First-principles data

Sb₄Te₃ [R3̄m, no. 166] | r2SCAN+rVV10 | magnetic moment per formula unit: 0.00 μB
Ta₃Nb₃V₂Ir₈Ge₈ [Pm, no. 6] | DFT-r2SCAN | magnetic moment per formula unit: 0.00 μB
Li9Y [R-3m] | DFT-PBEsol | magnetic moment per formula unit: 0.00 μB
K3PuCl6 [R-3] | r2SCAN+rVV10 | magnetic moment per formula unit: 5.0 μB
FeRhSi₂ [P4/mmm, no. 123] | WC (remark: another spin order may be lower) | magnetic moment per formula unit: 0.91 μB
BaHgCrF₄ [I4̄m2, no. 119] | r2SCAN+U | magnetic moment per formula unit: 0.00 μB
RbLiOsCl₆ [P312, no. 149] | r2SCAN+rVV10 | magnetic moment per formula unit: 2.00 μB
Ba₂Fe₃O₆(O₂) [I4̄2m, no. 121] | DFT-HSE06 | magnetic moment per formula unit: 0.00 μB
Tb3NbO7 [Cmcm] | DFT-r2SCAN (remark: 4f moments left out) | magnetic moment per formula unit: 0.00 μB
TaSeS [P3m1, no. 156] | r2SCAN+rVV10 | magnetic moment per formula unit: 0.00 μB
Ag₂NiF₆ [P4₂/mnm, no. 136] | DFT-r2SCAN | magnetic moment per formula unit: 0.00 μB
Pa₂Se₃ [Pnma, no. 62] | DFT-r2SCAN | magnetic moment per formula unit: 0.00 μB
Mn3Rh4Sb [I4/mmm] | DFT-r2SCAN | magnetic moment per formula unit: 14.1 μB
Ir₃Pd₉Al₈Bi₄ [P4̄2m, no. 111] | DFT-r2SCAN | magnetic moment per formula unit: 0.00 μB
Zr₂Se₃S₃ [Pm, no. 6] | r2SCAN+rVV10 | magnetic moment per formula unit: 0.00 μB
Mg3ZnSb8 [C222] | r2SCAN+rVV10 | magnetic moment per formula unit: 0.00 μB
Pt2B [P63/mmc] | vdW-DF3-opt2 | magnetic moment per formula unit: 0.00 μB
NaNi6Ge4 [P-6m2] | DFT-r2SCAN | magnetic moment per formula unit: 0.00 μB
Rb₄Hg₃F₁₂ [R3̄m, no. 166] | DFT-r2SCAN | magnetic moment per formula unit: 0.00 μB
SrAg₉Al₂ [I4₁/amd, no. 141] | DFT-r2SCAN | magnetic moment per formula unit: 0.00 μB
CdCoS₂ [R3m, no. 160] | DFT-r2SCAN | magnetic moment per formula unit: 0.00 μB
Ca₄TeSeS₂ [R3̄m, no. 166] | DFT-r2SCAN | magnetic moment per formula unit: 0.00 μB
PbZrO4 [Pnc2] | DFT-r2SCAN | magnetic moment per formula unit: 0.00 μB
Tb2Cu3Ga5 [P-4m2] | DFT-r2SCAN (remark: 4f moments left out) | magnetic moment per formula unit: 0.00 μB
rhombohedral chromium(III) chloride | DFT (LDA) | magnetic moment per formula unit: 3.0 μB
NiFe [C2/m] | DFT-r2SCAN | magnetic moment per formula unit: 3.55 μB
Ce2Ni5C3 [P4/mbm] | DFT-r2SCAN (remark: the magnetic order is undecided) | magnetic moment per formula unit: 1.73 μB
Fe₄CoAl₂ [R3̄m, no. 166] | DFT-r2SCAN | magnetic moment per formula unit: 10.74 μB
EuZr₄S₈ [R3̄m, no. 166] | DFT-r2SCAN | magnetic moment per formula unit: 6.6 μB
MoAlP [Fdd2, no. 43] | DFT-r2SCAN | magnetic moment per formula unit: 0.00 μB
SrAgAs [P6₃/mmc, no. 194] | DFT-r2SCAN | magnetic moment per formula unit: 0.00 μB
HfV₃O₈ [Pm, no. 6] | DFT-r2SCAN (remark: another spin order may be lower) | magnetic moment per formula unit: 3.0 μB